DFT results

With r²SCAN+U, we obtain for orthorhombic ZnNiRuO4 (space group Imma, no. 74) a conventional cell volume (Z = 4) of 302.4 Å³.